First-principles data

| Compound | Space group | Case | Functional | Result |
|---|---|---|---|---|
| RbCrF3 | C2/m, #12 | - | r2SCAN | atomic volume 18 Å^3/atom |
| Y2ZnSe4 | Fd-3m | Zn on Y's site, in the growth that favours it most | r²SCAN+rVV10 with HSE06 band edges | midgap formation energy 1.59 eV |
| Y2C(0001) (R-3m)/FePt(101) (P4/mmm) junction | - | - | r²SCAN+rVV10 | work of separation W_sep 3.62 J m-2; d_min (film–substrate) 2.78 angstrom; contact potential difference -0.76 eV |
| La8Au2Ga | C2/m, #12 | - | r2SCAN | resistivity–mean free path product along the worst axis 36.6 ×10⁻¹⁶ Ω m² |